Computed values

- AuCaGe in #62: r2SCAN meta-GGA conventional cell volume 252.2 Å³, number of atoms in the cell 12, volume per atom 21.02 Å³
- C2GaHf4Te in #38: r2SCAN meta-GGA conventional cell volume (16 atoms) 268.8 Å³, volume per atom 16.80 Å³
- Bi3GdO6 in #111: r2SCAN+rVV10 conventional cell volume 1350 Å³, number of formula units Z 8
- ordered GeS1.25Se0.75 in #6: r2SCAN+D3(BJ)-ATM+SOC conventional cell volume (12 atoms) 254.3 Å³
- fcc Pt: DFT (PBEsol) conventional cell volume (4 atoms) 60.08 Å³
- HfZrCo2Ni2In2 in P-4m2: BEEF-vdW (remark: doubtful) conventional cell volume 125.9 Å³, number of formula units Z 1, volume per atom 15.73 Å³
- O4Ru3 in #227: DFT (PBEsol) conventional cell volume 622.2 Å³, number of formula units Z 8
- Ba3In2Sn2 in #71: r2SCAN meta-GGA conventional cell volume 538.4 Å³, number of formula units Z 2